{"compound": "RbNa2GaI4", "space_group": "P2/m", "method": "r2SCAN+rVV10", "conventional cell volume [Å³]": 297.4, "number of atoms in the cell": 8}
{"compound": "AgCu2SnSe4", "space_group": "I-42m", "method": "DFT (PBEsol)", "conventional cell volume (16 atoms) [Å³]": 373.1}